Compound  Space group  Case  Functional  Remark  Result
tetragonal PtAgIn4  #123  -  r2SCAN  -  minimum Pt–In interatomic distance 2.78 Å; minimum Ag–In interatomic distance 2.84 Å
monoclinic Ag3F8  #14  at 300 K  r2SCAN  -  a-axis phonon thermal conductivity κph 0.90 W/(m K); lattice contribution to the b-axis thermal conductivity 1.1 W/(m K); LTC along the c-axis 1.5 W/(m K)
monoclinic DyMoO4Cl  #12  Cl_{O} center, site 8j at 0.2 0.31 0.15  HSE06  4f levels left out  transition level ε(+/0) measured from the VBM 2.27 eV; transition level ε(+/0) measured down from the CBM 1.53 eV
LiPdCd  P3m1  -  r2SCAN  -  electric field gradient Vzz at Li 0.12 ×10²¹ V/m²; Li-site field-gradient asymmetry parameter 0.00; Li NQCC (absolute value) 0.113 MHz; position of the highest-frequency peak in the lithium NQR spectrum 0.056 MHz; electric field gradient Vzz at Pd -7.90 ×10²¹ V/m²; Pd-site field-gradient asymmetry parameter 0.00
monoclinic Ca3Pt4Al7  #12  -  r2SCAN  -  ε2 at 0.5 eV excluding the intraband (Drude) term 84; ε2 at 0.75 eV excluding the intraband (Drude) term 58; ε2 at 1 eV excluding the intraband (Drude) term 45; ε2 at 1.25 eV excluding the intraband (Drude) term 36; ε2 at 1.5 eV excluding the intraband (Drude) term 29; ε2 at 2 eV excluding the intraband (Drude) term 17
tetragonal MnPd9Zn2  #123  -  r2SCAN  metallic, and in good metals electrons carry most of the heat  B/G ratio 3.74; longitudinal sound velocity 4.58 km s⁻¹; transverse elastic wave velocity vt 2.03 km s⁻¹; mean sound velocity vm 2.29 km s⁻¹; θD 279 K; κL,min 0.80 W/(m K)
monoclinic NH4Cu2F5·NH3  #9  (010) slab  r²SCAN+rVV10  -  surface energy σ 0.47 J m-2
monoclinic ordered AgAlSe1.5S0.5  #5  -  r2SCAN  -  cell volume per atom 23.6 A^3/atom